Task: estimate the r²SCAN result for ZrPdCuZn in F4̄3m.
Answer: energy above the convex hull 65 meV per atom, E_coh 4.21 eV atom⁻¹, Fermi-level density of states 0.70 per eV per atom, γ_bare 6.56 mJ/(mol K²) and ρ 8.69 g/cm3

Q: What does r²SCAN give for Mg₆CuZn in I4/mmm?
A: The energy above the convex hull is 56 meV per atom, the E_coh is 1.98 eV atom⁻¹, the Fermi-level density of states is 0.36 per eV per atom, the γ_bare is 6.80 mJ/(mol K²) and the ρ is 2.94 g/cm3.

Task: estimate the r²SCAN result for ZrRh₄Zn₂Al in P4/mmm.
Answer: energy above the convex hull 0.0 meV per atom, E_coh 5.11 eV atom⁻¹, Fermi-level density of states 0.24 per eV per atom, γ_bare 4.56 mJ/(mol K²) and ρ 9.62 g/cm3

Q: What does r²SCAN give for Pd₅Ag₂Zn in I4/mmm?
A: The energy above the convex hull is 53 meV per atom, the E_coh is 3.63 eV atom⁻¹, the Fermi-level density of states is 0.62 per eV per atom, the γ_bare is 11.76 mJ/(mol K²) and the ρ is 11.06 g/cm3.

Task: estimate the r²SCAN result for La₂Ni₁₂P₅ in P2₁/m.
Answer: energy above the convex hull 0.0 meV per atom, E_coh 4.96 eV atom⁻¹, Fermi-level density of states 0.67 per eV per atom, γ_bare 30.2 mJ/(mol K²) and ρ 7.60 g/cm3

Task: estimate the r²SCAN result for ScTi₅Zn₆ in C2/m.
Answer: energy above the convex hull 34 meV per atom, E_coh 3.28 eV atom⁻¹, Fermi-level density of states 0.32 per eV per atom, γ_bare 9.1 mJ/(mol K²) and ρ 5.89 g/cm3

Q: What does r²SCAN give for Pt₄GaAl₃ in R3?
A: The energy above the convex hull is 10 meV per atom, the E_coh is 5.54 eV atom⁻¹, the Fermi-level density of states is 0.17 per eV per atom, the γ_bare is 3.20 mJ/(mol K²), the ρ is 13.24 g/cm3 and the ΔE_f with SOC is -0.967 eV atom⁻¹.

Task: estimate the r2SCAN+rVV10 result for CsCr5Te8 in C2/m.
Answer: energy above the convex hull 0.0 meV per atom, E_coh 3.42 eV atom⁻¹, Fermi-level density of states 0.21 per eV per atom, γ_bare 7.0 mJ/(mol K²), ρ 6.10 g/cm3 and ΔE_f with SOC -0.586 eV atom⁻¹

Task: estimate the r²SCAN result for BaNiCuGe₂ in I4̄m2.
Answer: energy above the convex hull 62 meV per atom, E_coh 4.06 eV atom⁻¹, Fermi-level density of states 0.56 per eV per atom, γ_bare 6.65 mJ/(mol K²) and ρ 6.52 g/cm3

Q: What does r²SCAN give for Nb₂Ag in Fmmm?
A: The energy above the convex hull is 89 meV per atom, the E_coh is 5.16 eV atom⁻¹, the Fermi-level density of states is 0.63 per eV per atom, the γ_bare is 4.47 mJ/(mol K²) and the ρ is 9.22 g/cm3.

Q: What does r2SCAN+rVV10 give for InSn₂Bi in P4/mmm?
A: The energy above the convex hull is 161 meV per atom, the E_coh is 2.89 eV atom⁻¹, the Fermi-level density of states is 0.53 per eV per atom, the γ_bare is 5.04 mJ/(mol K²), the ρ is 8.41 g/cm3 and the ΔE_f with SOC is 0.144 eV atom⁻¹.

Task: estimate the r²SCAN result for FePtAl₂ in P4/mmm.
Answer: energy above the convex hull 99 meV per atom, E_coh 5.05 eV atom⁻¹, Fermi-level density of states 0.27 per eV per atom, γ_bare 2.60 mJ/(mol K²), ρ 9.35 g/cm3 and ΔE_f with SOC -0.651 eV atom⁻¹

Q: What does r²SCAN give for Ce2Co3Si5 in Ibam?
A: The energy above the convex hull is 0.0 meV per atom, the E_coh is 5.24 eV atom⁻¹, the Fermi-level density of states is 0.36 per eV per atom, the γ_bare is 8.5 mJ/(mol K²) and the ρ is 6.55 g/cm3.

Task: estimate the r²SCAN result for Mg3Rh2Ga9 in Immm.
Answer: energy above the convex hull 43 meV per atom, E_coh 3.29 eV atom⁻¹, Fermi-level density of states 0.27 per eV per atom, γ_bare 8.8 mJ/(mol K²) and ρ 6.47 g/cm3

Q: What does r²SCAN give for SrLa₃In₄ in P4/mmm?
A: The energy above the convex hull is 31 meV per atom, the E_coh is 3.50 eV atom⁻¹, the Fermi-level density of states is 0.63 per eV per atom, the γ_bare is 11.84 mJ/(mol K²) and the ρ is 6.35 g/cm3.

Q: What does r²SCAN give for BiSc₂WO₈ in Cmmm?
A: The energy above the convex hull is 81 meV per atom, the E_coh is 6.04 eV atom⁻¹, the Fermi-level density of states is 0.14 per eV per atom, the γ_bare is 3.8 mJ/(mol K²), the ρ is 6.75 g/cm3 and the ΔE_f with SOC is -2.576 eV atom⁻¹.